1. NiSbP (space group P213): DFT-r2SCAN energy above the ground-state hull 92 meV/atom, cohesive energy (E$_{coh}$) 3.76 eV/atom, DOS at the Fermi level 0.25 per eV per atom, band value of the electronic specific heat coefficient 1.74 mJ/(mol K²), crystallographic density D$_x$ 6.98 g cm⁻³, E$_{form}$ (SOC) -0.231 eV/atom
2. SrMoIr (space group P4/nmm): PBEsol+DMFT electronic specific heat coefficient C$_{el}$/T 7.344 mJ/(mol K²)
3. Sc2Ti3TaN6 (space group C2/m): DFT-r2SCAN energy above the ground-state hull 54 meV/atom, cohesive energy (E$_{coh}$) 6.80 eV/atom, DOS at the Fermi level 0.31 per eV per atom, band value of the electronic specific heat coefficient 8.8 mJ/(mol K²), crystallographic density D$_x$ 6.77 g cm⁻³, E$_{form}$ (SOC) -1.903 eV/atom
4. magnesium zinc silicide (Mg$_{14}$ZnSi) (space group Amm2): DFT-r2SCAN energy above the ground-state hull 87 meV/atom, cohesive energy (E$_{coh}$) 1.85 eV/atom, DOS at the Fermi level 0.40 per eV per atom, band value of the electronic specific heat coefficient 15.2 mJ/(mol K²), crystallographic density D$_x$ 2.12 g cm⁻³
5. NH4F·NH3 (space group #29): r²SCAN+rVV10 Cv (T = 50 K) 20 J/(mol K), Cv (T = 100 K) 46 J/(mol K), Cv (T = 200 K) 80 J/(mol K), Cv (T = 298 K) 100 J/(mol K), Cv (T = 600 K) 141 J/(mol K), Cv (T = 1000 K) 179 J/(mol K)
6. ytterbium ruthenate (Yb$_2$Ru$_2$O$_7$) (space group Fd-3m): DFT-r2SCAN energy above the ground-state hull 0.0 meV/atom, cohesive energy (E$_{coh}$) 5.59 eV/atom, DOS at the Fermi level 0.86 per eV per atom, band value of the electronic specific heat coefficient 22.3 mJ/(mol K²), crystallographic density D$_x$ 8.55 g cm⁻³, E$_{form}$ (SOC) -2.317 eV/atom
7. Ni5Ge (space group C2/m), +2% biaxial strain in the (100) plane: PBEsol+DMFT electronic specific heat coefficient C$_{el}$/T 34.488 mJ/(mol K²)
8. intermetallic VW$_3$ (space group Immm): PBEsol+DMFT electronic specific heat coefficient C$_{el}$/T 4.112 mJ/(mol K²)
9. NiCoTe2 (space group Ibam): r²SCAN+rVV10 energy above the ground-state hull 113 meV/atom, cohesive energy (E$_{coh}$) 3.81 eV/atom, DOS at the Fermi level 0.54 per eV per atom, band value of the electronic specific heat coefficient 5.04 mJ/(mol K²), crystallographic density D$_x$ 7.21 g cm⁻³, E$_{form}$ (SOC) -0.074 eV/atom
10. intermetallic CaY$_2$Au$_3$In$_3$ (space group Amm2): DFT-r2SCAN energy above the ground-state hull 7 meV/atom, cohesive energy (E$_{coh}$) 3.91 eV/atom, DOS at the Fermi level 0.46 per eV per atom, band value of the electronic specific heat coefficient 9.72 mJ/(mol K²), crystallographic density D$_x$ 9.25 g cm⁻³, E$_{form}$ (SOC) -0.850 eV/atom
11. lithium calcium platinum silicide (LiCaPt$_2$Si$_2$) (space group P-3m1): DFT-r2SCAN energy above the ground-state hull 3 meV/atom, cohesive energy (E$_{coh}$) 4.99 eV/atom, DOS at the Fermi level 0.35 per eV per atom, band value of the electronic specific heat coefficient 4.98 mJ/(mol K²), crystallographic density D$_x$ 7.91 g cm⁻³, E$_{form}$ (SOC) -0.919 eV/atom
12. magnesium iridium antimonide (MgIrSb) (space group Pnma): DFT-r2SCAN energy above the ground-state hull 89 meV/atom, cohesive energy (E$_{coh}$) 4.17 eV/atom, DOS at the Fermi level 0.39 per eV per atom, band value of the electronic specific heat coefficient 2.79 mJ/(mol K²), crystallographic density D$_x$ 9.80 g cm⁻³, E$_{form}$ (SOC) -0.353 eV/atom
13. Ni$_3$Sn with Fe substituted for 7 of the 18 Ni atoms and Ga for 1 of the 6 Sn atoms: DFT-r2SCAN (remark: it fails the test of stability) relative volume of formation -12.4 %, enthalpy of formation from the elements -0.0815 eV/atom, formation energy relative to competing phases 0.11 eV/atom
14. yttrium gallium silicide (Y$_2$Ga$_3$Si) (space group Pmm2): DFT-r2SCAN energy above the ground-state hull 0.0 meV/atom, cohesive energy (E$_{coh}$) 4.33 eV/atom, DOS at the Fermi level 0.30 per eV per atom, band value of the electronic specific heat coefficient 4.20 mJ/(mol K²), crystallographic density D$_x$ 5.69 g cm⁻³
15. Zn$_2$Ge$_3$O$_8$ (space group P4$_3$32): DFT-r2SCAN vibrational entropy S$_{vib}$ at T = 50 K 9 J/(mol K), vibrational entropy S$_{vib}$ at T = 100 K 44 J/(mol K), vibrational entropy S$_{vib}$ at T = 200 K 131 J/(mol K), vibrational entropy S$_{vib}$ at T = 298 K 213 J/(mol K), vibrational entropy S$_{vib}$ at T = 600 K 400 J/(mol K), vibrational entropy S$_{vib}$ at T = 1000 K 556 J/(mol K)
16. Ti6Fe5Rh (space group Cmmm): DFT-r2SCAN energy above the ground-state hull 10 meV/atom, cohesive energy (E$_{coh}$) 5.07 eV/atom, DOS at the Fermi level 0.44 per eV per atom, band value of the electronic specific heat coefficient 12.4 mJ/(mol K²), crystallographic density D$_x$ 6.92 g cm⁻³